## Si4CGe3 (P3m1)
GFN1-xTB (tight binding) results
unit-cell volume: 159.6 Å³
number of formula units Z: 1

## lonsdaleite Ge
optB88-vdW results
unit-cell volume: 96.83 Å³
number of atoms in the cell: 4

## Zn2Ge3O8 (P63mc)
r2SCAN+U results
unit-cell volume: 267.5 Å³
number of formula units Z: 2

## FeCo$_2$Ni (P4/mmm)
PBE results
unit-cell volume (Z = 1): 44.33 Å³
volume per atom: 11.08 Å³

## Sr$_2$GdOsO$_6$ (C2/m)
r2SCAN results
unit-cell volume (Z = 2): 282.2 Å³

## Pt$_3$Zn (R$\bar{3}$m)
r2SCAN results
unit-cell volume (hexagonal axes, Z = 3): 177.8 Å³
volume per atom: 14.82 Å³

## Ta3Sc2Zn (P4/mmm)
PBEsol results
unit-cell volume: 109.1 Å³
number of formula units Z: 1
volume per atom: 18.18 Å³

## SrZnO$_2$ (Cmcm)
r2SCAN results
unit-cell volume: 221.9 Å³
number of atoms in the cell: 16

## 6H hexagonal perovskite Ba$_3$Cr$_2$MoO$_9$
r2SCAN results
unit-cell volume: 391.8 Å³
number of formula units Z: 2

## TiCr$_2$Ir$_3$ (Pmma)
r2SCAN results
unit-cell volume: 168.8 Å³
number of atoms in the cell: 12

## Y$_3$Al$_3$Cr$_2$O$_{12}$ (Ia$\bar{3}$d)
r2SCAN results
unit-cell volume (160 atoms): 1787 Å³

## TiSi2 (P21/m)
PBEsol results
unit-cell volume (Z = 2): 83.43 Å³

## α-GeSe (Pnma)
LDA results
unit-cell volume (Z = 4): 173.2 Å³

## BaMo$_2$(PO$_4$)$_3$ (R$\bar{3}$c)
r2SCAN results
unit-cell volume (hexagonal axes): 1534 Å³
number of formula units Z: 6

## wurtzite SiC
revPBE results
unit-cell volume (Z = 2): 42.38 Å³

## ordered GeS$_{0.5}$Se$_{0.25}$Te$_{0.25}$ (P4/mmm)
SevenNet-0 (machine-learned potential) results
unit-cell volume: 183.1 Å³
number of atoms in the cell: 8

## MoNi$_2$Si$_3$ (R3m)
LDA results
unit-cell volume (hexagonal axes): 239.5 Å³
number of formula units Z: 3

## Sr$_2$ZnO$_3$ (Immm)
r2SCAN results
unit-cell volume: 179.0 Å³
number of formula units Z: 2

## Ba$_3$Pt$_2$ (P$\bar{3}$m1)
r2SCAN results
unit-cell volume: 168.5 Å³
number of formula units Z: 1

## BaSrF$_2$Cl$_2$ (Imma)
SevenNet-l3i5+D3(BJ) (machine-learned potential) results
unit-cell volume: 522.0 Å³
number of formula units Z: 4

## Ag$_3$InTiSe$_4$ (P$\bar{4}$3m)
r2SCAN results
unit-cell volume: 254.9 Å³
number of formula units Z: 1
volume per atom: 28.32 Å³

## ScMgPt (Cmcm)
r2SCAN results
unit-cell volume: 223.7 Å³
number of formula units Z: 4

## PdPbI$_6$ (R$\bar{3}$m)
rev-vdW-DF2 results
unit-cell volume (hexagonal axes): 979.9 Å³
number of atoms in the cell: 24
volume per atom: 40.83 Å³

## Hf$_2$Nb$_2$N$_3$ (I4/mmm)
MACE-MPA-0 (machine-learned potential) results
unit-cell volume (14 atoms): 177.6 Å³